DFT results

r2SCAN+rVV10 gives magnesium tin oxide (MgSnO3) in P4mm, no. 99 a volume of the conventional unit cell (5 atoms) of 67.32 Å³.

r2SCAN+rVV10 predicts that MgCu2SiSe4 in I-42m, no. 121 has a unit cell volume of 346.6 Å³ and a number of atoms in the cell of 16.

AM05 gives LaPdSb in F-43m a volume of the conventional unit cell (Z = 4) of 307.9 Å³.

r2SCAN+D3(BJ) gives In2Sb2Te5S in Cm, no. 8 a unit cell volume of 617.0 Å³ and a number of formula units Z of 2.